Simulation summary

At the r2SCAN level, Ta$_6$WMnFe$_8$Sb$_8$ in F$\bar{4}$3m shows a net magnetic moment μ of 0.12 μ_B/atom.
According to r2SCAN, Y in Fmm2 has a net magnetic moment μ of 0.00 μ_B/atom.
At the r2SCAN+rVV10 level, C$_{22}$H$_{18}$CuN$_{10}$O$_{14}$S$_4$ in P$\bar{1}$ shows a net magnetic moment μ of 0.01 μ_B/atom.
At the r2SCAN+rVV10 level, CsRbMgHg2Te4 in Ima2 shows a net magnetic moment μ of 0.00 μ_B/atom.
According to r2SCAN, Nb$_2$MnPt$_9$ in P4/mmm has a net magnetic moment μ of 0.42 μ_B/atom.
At the r2SCAN level, Sc$_2$CrC$_3$ in Pbam shows a net magnetic moment μ of 0.18 μ_B/atom.
According to r2SCAN, CePuN$_2$ in R$\bar{3}$m has a net magnetic moment μ of 0.00 μ_B/atom.
According to r2SCAN+U+rVV10, Co$_4$(C$_2$O$_4$)(PO$_4$)$_2$·2H$_2$O in P2$_1$/c has a net magnetic moment μ of 0.00 μ_B/atom.
At the r2SCAN level, VZnAl$_2$ in P4/mmm shows a net magnetic moment μ of 0.00 μ_B/atom.
According to r2SCAN+U, Ba$_2$InUO$_6$ in I4/m has a net magnetic moment μ of 0.00 μ_B/atom.
At the SCAN+rVV10 level, Mg$_6$Co$_2$Ag in P$\bar{3}$m1 shows a net magnetic moment μ of 0.36 μ_B/atom.
At the r2SCAN level, Ba$_3$PbCl$_4$F$_4$ in P4mm shows a net magnetic moment μ of 0.00 μ_B/atom.